Computed values

We ran r²SCAN on GeIn₃Sr₂ in Cm (remark: metallic, and in good metals electrons carry most of the heat) and found that its B/G is 1.96, its longitudinal sound velocity is 3.45 km s⁻¹, its transverse sound velocity is 1.90 km s⁻¹, its Debye sound velocity vD is 2.12 km s⁻¹, its ΘD is 206 K and its κ_min is 0.43 W m⁻¹ K⁻¹.

When AgSbSn in Pmc2₁ is calculated with rev-vdW-DF2 (remark: doubtful: it includes the strain energy of another functional's geometry), the formation energy is 0.1 eV per atom.

When Al₂B₃P₄Sb in R3m is calculated with PET-OMAD-S (machine-learned potential), the lowest zone-centre optic mode frequency (negative when imaginary) is 71.92 1/cm.

When Mn₆ScSi₆ in P6/mmm is calculated with r²SCAN (remark: metallic, and in good metals electrons carry most of the heat), the B/G is 1.28, the longitudinal sound velocity is 7.89 km s⁻¹, the transverse sound velocity is 4.88 km s⁻¹, the Debye sound velocity vD is 5.38 km s⁻¹, the ΘD is 682 K and the κ_min is 1.8 W m⁻¹ K⁻¹.

When Ba₂MnO₆Sc in Fm-3m is calculated with HSE06, the calculated single-spin-channel band gap is 4.00 eV.

We ran r2SCAN+U on BiNiO₆Te in P-31c (remark: has imaginary modes; may be too low, without LO-TO splitting) and found that its max. phonon frequency is 677 1/cm.

When AgGa₂GeSr in Imm2 is calculated with r²SCAN, the volume-specific absorption cross-section σ_abs/V of a small sphere in H₂O (400–700 nm) is 13 μm²/μm³ and the volume-specific absorption cross-section σ_abs/V of a small sphere in H₂O (700–1350 nm) is 6.7 μm²/μm³.

When Ba2Ag3Ga in Imm2 is calculated with r²SCAN, the elastic tensor component C44 is 14.2 GPa, the elastic tensor component C55 is 8.8 GPa and the elastic tensor component C66 is 13.0 GPa.

We ran r2SCAN with HSE06 band edges on Zn_{Sr} in O₅PdSr₂Zn in Cmc2₁ (on the 4a site, fractional coordinates 0, 0.1, 0) and found that its (0/+2) defect level above the top of the valence band is 0.32 eV and its (0/+2) defect level below the bottom of the conduction band is 1.60 eV.

We ran r²SCAN on Ba2IrPdGe in P4/nmm and found that its Ba 5d contribution to N(EF) in states per eV per Ba atom is 0.44, its Ir 5d contribution to N(EF) in states per eV per Ir atom is 0.19, its Pd 4d contribution to N(EF) in states per eV per Pd atom is 0.030, its Ge 4s contribution to N(EF) in states per eV per Ge atom is 0.016 and its Ge 4p contribution to N(EF) in states per eV per Ge atom is 0.15.

We ran r2SCAN with spin–orbit coupling on holes in YTeO3(NO3) in Cmce and found that its thermoelectric power (TEP) at 300 K with doping of 1e+18 per cubic centimetre is 647 μV/K, its thermoelectric power (TEP) at 300 K with doping of 1e+19 per cubic centimetre is 448 μV/K, its thermoelectric power (TEP) at 300 K with doping of 1e+20 per cubic centimetre is 253 μV/K and its thermoelectric power (TEP) at 300 K with doping of 1e+21 per cubic centimetre is 79 μV/K.

When Be3HgTe4 in P-43m is calculated with WC, the lowest zone-centre optic mode frequency (negative when imaginary) is 50.27 1/cm.

We ran r2SCAN+rVV10 on 1L-MoS₂/1L-HfNBr and found that its E_bind is 15.8 meV Å⁻², its interlayer distance is 3.45 angstrom and its interface dipole potential step is 0.0899 eV.

We ran r2SCAN+rVV10 on Cl₆PuRb₃ in P2₁/c and found that its magnetic moment per atom is 0.5 Bohr magnetons per atom.

We ran r2SCAN+rVV10 on Fm-3m K₂Se(110) grown on Fm-3m LaN(100) and found that its interfacial work of separation is 0.449 J/m^2, its minimum atom–atom distance between film and substrate is 3.13 angstrom and its interfacial dipole energy is -0.328 eV.

We ran WC on Ti2Pt2GeSi in R3m and found that its calculated bandgap energy is 0.9 eV.

We ran TASK on Mg4Sn3 in Immm (+1.8% shear strain between [100] and [010]) and found that its calculated bandgap energy is 0.0 eV.

When W3Si2O13 in P31m is calculated with r2SCAN+U, the calculated bandgap energy is 3.4 eV.

When V2Fe21B6 in Fm-3m is calculated with r2SCAN with spin–orbit coupling, the vanadium orbital moment m_orb for S ∥ a is -0.032 μB.

When a nearest-neighbor Hf_{Ge}–Y_{Ge} pair in α-quartz GeO₂ in P3₁21 is calculated with HSE06 (remark: the host may rearrange around Hf_Ge–Y_Ge(+2)), the total magnetisation (charge state +2) is 3 μB.

When the (10-10) surface of MgYAl in P-62m (6.3 Å film) is calculated with PBEsol, the E_vac − EF is 3.1 eV.

When RbLiGa2Cl8 in R-3 is calculated with HSE06, the calculated direct band gap is 6.09 eV and the calculated band gap with SOC is 6.06 eV.

We ran PBEsol on BeCN₂ in I-4m2 (-2% uniaxial deformation along [001]) and found that its lowest zone-centre optic mode frequency (negative when imaginary) is 363.1 1/cm.

When B₂MnO₅Sr in Pbca is calculated with HSE06, the calculated direct band gap is 5.19 eV.

When Ag₂O₆SnTe in C2/m is calculated with HSE06, the calculated bandgap energy is 0.9 eV.

We ran r²SCAN on BMgPt₂Rh in P4/mmm and found that its density of states at the Fermi level with spin-orbit coupling is 0.06 per eV per atom and its cohesion energy calculated with SO coupling is 5.23 eV per atom.

When the Cl₅K₂ORe(0 0 1) surface in Pnma (Cl termination above O, Cl and Cl) is calculated with r2SCAN+rVV10, the outward relaxation of surface Cl atoms relative to the slab center is -0.10 angstrom.

We ran r²SCAN on AgMnZn in P4/nmm and found that its NN Mn–Zn separation is 2.67 angstrom and its NN Ag–Zn separation is 2.74 angstrom.

We ran r2SCAN+rVV10 on Cs4Ce3NdS8 in R-3m and found that its formation energy relative to the convex hull is 2 meV/atom, its density is 4.48 g/cm³ and its net moment μ_net not counting the neodymium 4f electrons is 3 μB per formula unit.

When the C₆H₁₅NO₈(1 0 0) surface in P2₁ (H (out of HO) termination above H, O (out of HO) and H, from the bulk band edges) is calculated with HSE06, the VBM depth below vacuum is 7.4 eV.

When Sr2Au3SnGe4 in P-4m2 is calculated with r²SCAN, the number of 4s electrons per germanium atom in filled states is 1.6, the centroid of the occupied Ge 4s PDOS (EF = 0) is -8.51 eV, the number of 4p electrons per germanium atom in filled states is 3.1 and the centroid of the occupied Ge 4p PDOS (EF = 0) is -3.31 eV.

When ClMnO₆Se₂Sm in P-1 is calculated with r2SCAN+U and HSE06, the band center of the strongest IR absorption is 696 1/cm, the intensity of the strongest IR band is 1319 km/mol, the infrared intensity sum is 5478 km/mol and the highest LO frequency of the IR-active modes is 842 1/cm.